RbBaMnS4 in P21/m was studied in r2SCAN+rVV10, where its effective mass of electrons equals 1.00 m_0.
Within r2SCAN meta-GGA, Y2Zr2O5Se2 in I4/mmm is found to have an effective mass of electrons of 0.81 m_0.
BaCr10O15 in Cmce was studied in r2SCAN+U, where its effective mass of electrons equals 9.30 m_0.
Cu3Pb2B4O11 in P2/c, #13 was studied in r2SCAN meta-GGA, where its effective mass of electrons equals 40.00 m_0.
Ga3PtNa3O8 in R-3m, #166 was studied in r2SCAN meta-GGA, where its effective mass of electrons equals 0.94 m_0.
Within r2SCAN+U, NiLi2Na2F6 in P-31m, #162 is found to have an effective mass of electrons of 26.00 m_0.
ordered Cs0.5Li0.5PO3 in Fdd2, #43 was studied in r2SCAN meta-GGA, where its effective mass of electrons equals 0.52 m_0.
TlYSe2O8 in P-3m1, #164 was studied in r2SCAN meta-GGA, where its effective mass of electrons equals 0.62 m_0.